Simulation summary

## CuMnF4 in P21/c
r2SCAN results
mean atomic volume: 12.2 Å³ per atom

## CaSrBa₂F₈ in I4/mmm, no. 139
SCAN results
mean atomic volume: 17.0 Å³ per atom

## BaGa in R-3m, +3% uniaxial strain along [11-20]
PET-OMat-S (machine-learned potential) results
mean atomic volume: 41.3 Å³ per atom

## Pb₄CaTe₂Se₃ in Cm, no. 8
PET-OMat-S (machine-learned potential) results
mean atomic volume: 31.6 Å³ per atom

## C₁₄H₁₈Br₂At₂N₂ in P1̄, no. 2
r2SCAN+rVV10 results
mean atomic volume: 12.1 Å³ per atom

## MgSnS2 in P3m1
SevenNet-l3i5 (machine-learned potential) results
mean atomic volume: 25.3 Å³ per atom

## Am₄Cu₄K₂S₉ in C2/m, no. 12
r2SCAN results
mean atomic volume: 22.1 Å³ per atom

## Cs2Pb2Po(CO3)F2 in P3m1
r2SCAN results
mean atomic volume: 24.6 Å³ per atom